Calculated properties

Q: What does r²SCAN give for rubidium tetrafluoroferrate(III) (P4/mbm, tetragonal)?
A: The unit cell volume is 184.6 Å³, the number of formula units Z is 2 and the volume per atom is 15.38 Å³.

Task: estimate the HSE03 result for Pd2GdSi2 (I4/mmm, tetragonal).
Answer: unit cell volume 172.0 Å³ and number of formula units Z 2

Q: What does GGA-PBE give for δ3-molybdenum mononitride?
A: The unit cell volume (16 atoms) is 162.3 Å³.

Task: estimate the GGA-PBE result for WTaSi (P-62m, hexagonal).
Answer: unit cell volume 139.6 Å³ and number of formula units Z 3

Q: What does r²SCAN+rVV10 give for Li2BaAs (Pmmn)?
A: The unit cell volume is 192.6 Å³ and the number of atoms in the cell is 8.

Task: estimate the PET-MAD-S 1.6 (machine-learned potential) result for AlCuPd2 (I4/mmm, tetragonal).
Answer: unit cell volume 108.6 Å³, number of atoms in the cell 8 and volume per atom 13.57 Å³

Task: estimate the r²SCAN result for double perovskite RhCuLa2O6.
Answer: unit cell volume (20 atoms) 244.6 Å³

Task: estimate the r²SCAN result for Ti3NbMoSi3 (P4mm).
Answer: unit cell volume (Z = 1) 122.7 Å³

Q: What does GGA-PBE give for Sn2Tc (I4/mcm, tetragonal)?
A: The unit cell volume is 244.2 Å³, the number of atoms in the cell is 12 and the volume per atom is 20.35 Å³.

Task: estimate the r²SCAN result for Al2CuTi (P4/mmm, tetragonal).
Answer: unit cell volume (4 atoms) 57.78 Å³

Q: What does GFN1-xTB (tight binding) give for 6H-SiC (P63mc)?
A: The unit cell volume (12 atoms) is 135.4 Å³.

Task: estimate the r²SCAN result for SnCr4Se8 (F-43m, cubic).
Answer: unit cell volume (52 atoms) 1216 Å³

Q: What does GGA-PBEsol give for Th3YP8 (Pm, monoclinic)?
A: The unit cell volume is 245.0 Å³ and the number of atoms in the cell is 12.

Task: estimate the r²SCAN result for calcium hexaboride (Pm-3m, cubic).
Answer: unit cell volume (7 atoms) 70.79 Å³ and volume per atom 10.11 Å³

Q: What does GGA-PBEsol give for AlInPAs (R3m, rhombohedral)?
A: The unit cell volume (hexagonal axes) is 289.3 Å³ and the number of formula units Z is 3.

Q: What does r²SCAN give for In2Al3Sb5 (Imm2)?
A: The unit cell volume is 632.0 Å³ and the number of formula units Z is 2.